DFT results

We ran r2SCAN+rVV10 shifted to the HSE06 gap on K₃Pb₂NbS₆ [C2/m, no. 12] and found that its calculated onset–gap separation (E_onset − E_gap) is 0.02 eV, its energy at which direct absorption first reaches 10 per micrometre is 1.44 eV, its optical absorption coefficient for vertical transitions at a wavelength of 589 nm is 33 per μm and its ideal solar cell efficiency for a 0.5 μm thick absorber with direct absorption only is 33.0 %.
When Rb₂K₂PuO₆ [C2/m, no. 12] is calculated with r2SCAN shifted to the HSE06 gap, the calculated onset–gap separation (E_onset − E_gap) is 1.18 eV, the energy at which direct absorption first reaches 10 per micrometre is 3.94 eV, the optical absorption coefficient for vertical transitions at a wavelength of 589 nm is 0.00 per μm and the ideal solar cell efficiency for a 0.5 μm thick absorber with direct absorption only is 1.9 %.
When Tl₂FeSnF₆ [Pmmn, no. 59] is calculated with r2SCAN+U shifted to the HSE06 gap, the calculated onset–gap separation (E_onset − E_gap) is 1.50 eV, the energy at which direct absorption first reaches 10 per micrometre is 4.49 eV, the optical absorption coefficient for vertical transitions at a wavelength of 589 nm is 0.00 per μm and the ideal solar cell efficiency for a 0.5 μm thick absorber with direct absorption only is 2.2 %.
When Rb₂KRuO₄ [C2, no. 5] is calculated with r2SCAN shifted to the HSE06 gap, the calculated onset–gap separation (E_onset − E_gap) is 0.09 eV, the energy at which direct absorption first reaches 10 per micrometre is 2.58 eV, the optical absorption coefficient for vertical transitions at a wavelength of 589 nm is 0.00 per μm and the ideal solar cell efficiency for a 0.5 μm thick absorber with direct absorption only is 14.0 %.
When LiFe₂F₆ [P4₂/mnm, no. 136] is calculated with r2SCAN+U shifted to the HSE06 gap, the calculated onset–gap separation (E_onset − E_gap) is 0.02 eV, the energy at which direct absorption first reaches 10 per micrometre is 0.90 eV and the optical absorption coefficient for vertical transitions at a wavelength of 589 nm is 0.00 per μm.
When Fr₃PaS₄ [Cmmm, no. 65] is calculated with r2SCAN+rVV10 shifted to the HSE06 gap, the calculated onset–gap separation (E_onset − E_gap) is 0.71 eV, the energy at which direct absorption first reaches 10 per micrometre is 3.33 eV, the optical absorption coefficient for vertical transitions at a wavelength of 589 nm is 0.00 per μm and the ideal solar cell efficiency for a 0.5 μm thick absorber with direct absorption only is 3.7 %.
When Tl5Nb2S4Br9 [Immm] is calculated with r2SCAN+rVV10 shifted to the HSE06 gap, the calculated onset–gap separation (E_onset − E_gap) is 0.49 eV, the energy at which direct absorption first reaches 10 per micrometre is 3.65 eV, the optical absorption coefficient for vertical transitions at a wavelength of 589 nm is 0.00 per μm and the ideal solar cell efficiency for a 0.5 μm thick absorber with direct absorption only is 4.2 %.
When AgAlGeSe₄ [I4̄, no. 82] is calculated with r2SCAN+rVV10 shifted to the HSE06 gap, the calculated onset–gap separation (E_onset − E_gap) is 0.12 eV, the energy at which direct absorption first reaches 10 per micrometre is 2.77 eV, the optical absorption coefficient for vertical transitions at a wavelength of 589 nm is 0.00 per μm and the ideal solar cell efficiency for a 0.5 μm thick absorber with direct absorption only is 9.9 %.
We ran r2SCAN+rVV10 shifted to the HSE06 gap on Ba₂Sb₂Se₅ [P2₁, no. 4] and found that its calculated onset–gap separation (E_onset − E_gap) is 0.15 eV, its energy at which direct absorption first reaches 10 per micrometre is 1.82 eV, its optical absorption coefficient for vertical transitions at a wavelength of 589 nm is 18 per μm and its ideal solar cell efficiency for a 0.5 μm thick absorber with direct absorption only is 25.9 %.
We ran r2SCAN shifted to the HSE06 gap on Ca₆Si₂O [P2₁/c, no. 14] and found that its calculated onset–gap separation (E_onset − E_gap) is 0.45 eV, its energy at which direct absorption first reaches 10 per micrometre is 1.36 eV, its optical absorption coefficient for vertical transitions at a wavelength of 589 nm is 30 per μm and its ideal solar cell efficiency for a 0.5 μm thick absorber with direct absorption only is 17.6 %.
When FeGa₂O₄ [I4₁/amd, no. 141] is calculated with r2SCAN+U shifted to the HSE06 gap, the calculated onset–gap separation (E_onset − E_gap) is 1.66 eV, the energy at which direct absorption first reaches 10 per micrometre is 5.55 eV, the optical absorption coefficient for vertical transitions at a wavelength of 589 nm is 0.00 per μm and the ideal solar cell efficiency for a 0.5 μm thick absorber with direct absorption only is 0.6 %.
When Li2Y2PaSe6 [C2/m] is calculated with r2SCAN+rVV10 shifted to the HSE06 gap, the calculated onset–gap separation (E_onset − E_gap) is 0.09 eV, the energy at which direct absorption first reaches 10 per micrometre is 4.10 eV, the optical absorption coefficient for vertical transitions at a wavelength of 589 nm is 2.8 per μm and the ideal solar cell efficiency for a 0.5 μm thick absorber with direct absorption only is 20.8 %.
When CeCl₂F₂ [Cmmm, no. 65] is calculated with r2SCAN+rVV10 shifted to the HSE06 gap, the calculated onset–gap separation (E_onset − E_gap) is 0.15 eV, the energy at which direct absorption first reaches 10 per micrometre is 2.57 eV, the optical absorption coefficient for vertical transitions at a wavelength of 589 nm is 0.00 per μm and the ideal solar cell efficiency for a 0.5 μm thick absorber with direct absorption only is 15.3 %.
We ran r2SCAN+U shifted to the HSE06 gap on MnCrO₄ [Cmcm, no. 63] and found that its calculated onset–gap separation (E_onset − E_gap) is 0.06 eV, its energy at which direct absorption first reaches 10 per micrometre is 2.00 eV, its optical absorption coefficient for vertical transitions at a wavelength of 589 nm is 14 per μm and its ideal solar cell efficiency for a 0.5 μm thick absorber with direct absorption only is 30.1 %.
We ran r2SCAN shifted to the HSE06 gap on Na2YTiS4 [P2/m] and found that its calculated onset–gap separation (E_onset − E_gap) is 0.35 eV, its energy at which direct absorption first reaches 10 per micrometre is 2.06 eV, its optical absorption coefficient for vertical transitions at a wavelength of 589 nm is 14 per μm and its ideal solar cell efficiency for a 0.5 μm thick absorber with direct absorption only is 14.9 %.
When GdYBr₃ [C2/m, no. 12] is calculated with r2SCAN+rVV10 shifted to the HSE06 gap, the calculated onset–gap separation (E_onset − E_gap) is 0.16 eV, the energy at which direct absorption first reaches 10 per micrometre is 1.49 eV, the optical absorption coefficient for vertical transitions at a wavelength of 589 nm is 28 per μm and the ideal solar cell efficiency for a 0.5 μm thick absorber with direct absorption only is 25.9 %.
We ran r2SCAN shifted to the HSE06 gap on ordered Cd₀.₅Zn₀.₅O [R3m, no. 160] and found that its calculated onset–gap separation (E_onset − E_gap) is 0.00 eV, its energy at which direct absorption first reaches 10 per micrometre is 1.92 eV, its optical absorption coefficient for vertical transitions at a wavelength of 589 nm is 11 per μm and its ideal solar cell efficiency for a 0.5 μm thick absorber with direct absorption only is 32.8 %.
We ran r2SCAN shifted to the HSE06 gap on YHTe [P6̄m2, no. 187] and found that its calculated onset–gap separation (E_onset − E_gap) is 0.02 eV, its energy at which direct absorption first reaches 10 per micrometre is 2.91 eV, its optical absorption coefficient for vertical transitions at a wavelength of 589 nm is 0.00 per μm and its ideal solar cell efficiency for a 0.5 μm thick absorber with direct absorption only is 16.9 %.
We ran r2SCAN+rVV10 shifted to the HSE06 gap on C12H15ClN4O3 [P-1] and found that its calculated onset–gap separation (E_onset − E_gap) is 0.00 eV, its energy at which direct absorption first reaches 10 per micrometre is 2.66 eV, its optical absorption coefficient for vertical transitions at a wavelength of 589 nm is 0.00 per μm and its ideal solar cell efficiency for a 0.5 μm thick absorber with direct absorption only is 8.6 %.
When LiYNpS₄ [Imma, no. 74] is calculated with r2SCAN+rVV10 shifted to the HSE06 gap, the calculated onset–gap separation (E_onset − E_gap) is 0.32 eV, the energy at which direct absorption first reaches 10 per micrometre is 3.84 eV, the optical absorption coefficient for vertical transitions at a wavelength of 589 nm is 0.00 per μm and the ideal solar cell efficiency for a 0.5 μm thick absorber with direct absorption only is 6.0 %.
When Ag₃PO₄ [Pmn2₁, no. 31] is calculated with r2SCAN shifted to the HSE06 gap, the calculated onset–gap separation (E_onset − E_gap) is 0.69 eV, the energy at which direct absorption first reaches 10 per micrometre is 4.28 eV, the optical absorption coefficient for vertical transitions at a wavelength of 589 nm is 0.083 per μm and the ideal solar cell efficiency for a 0.5 μm thick absorber with direct absorption only is 10.5 %.
We ran r2SCAN+rVV10 shifted to the HSE06 gap on Cs₂HoTmSe₄ [P2/m, no. 10] (remark: 4f levels left out) and found that its calculated onset–gap separation (E_onset − E_gap) is 0.77 eV, its energy at which direct absorption first reaches 10 per micrometre is 3.43 eV, its optical absorption coefficient for vertical transitions at a wavelength of 589 nm is 0.00 per μm and its ideal solar cell efficiency for a 0.5 μm thick absorber with direct absorption only is 1.6 %.
We ran r2SCAN shifted to the HSE06 gap on CuScSnS₃ [Cmcm, no. 63] and found that its calculated onset–gap separation (E_onset − E_gap) is 0.77 eV, its energy at which direct absorption first reaches 10 per micrometre is 2.82 eV, its optical absorption coefficient for vertical transitions at a wavelength of 589 nm is 0.00 per μm and its ideal solar cell efficiency for a 0.5 μm thick absorber with direct absorption only is 9.5 %.
When WMoTe₂Se₂ [P3m1, no. 156] is calculated with r2SCAN+rVV10 shifted to the HSE06 gap, the calculated onset–gap separation (E_onset − E_gap) is 0.86 eV, the energy at which direct absorption first reaches 10 per micrometre is 1.65 eV, the optical absorption coefficient for vertical transitions at a wavelength of 589 nm is 27 per μm and the ideal solar cell efficiency for a 0.5 μm thick absorber with direct absorption only is 10.2 %.